First-principles data

compound, space group, theory, result
thallium magnesium chloride, "R-3, rhombohedral", r²SCAN+rVV10, volume of the unit cell (hexagonal axes) 814.2 Å³; number of atoms in the cell 30
aluminum tungsten oxide Al2WO6, "P42/mnm, tetragonal", r²SCAN+U, unit cell volume (Z = 2) 173.2 Å³; volume per atom 9.620 Å³
CdZnPBr, "Pna21, orthorhombic", r²SCAN+rVV10, volume of the unit cell 417.0 Å³; number of formula units Z 4; volume per atom 26.06 Å³
ω-Zr, P6/mmm, PET-MAD-S 1.6 (machine-learned potential), unit cell volume 69.71 Å³; number of atoms in the cell 3
calcium yttrium thorium selenide CaY2Th2Se8, "R-3m, rhombohedral", r²SCAN+rVV10, volume of the conventional unit cell (hexagonal axes) 1181 Å³; number of atoms in the cell 39
Ca2GaSn4, I4/mmm, r²SCAN, cell volume V 385.8 Å³; number of atoms in the cell 14
intermetallic TiPd14Sn, "P4/mmm, tetragonal", r²SCAN, volume of the unit cell (16 atoms) 242.6 Å³
SnCd5SeTe5, "Pm, monoclinic", PET-OMat-S (machine-learned potential), volume of the conventional unit cell 398.8 Å³; number of formula units Z 1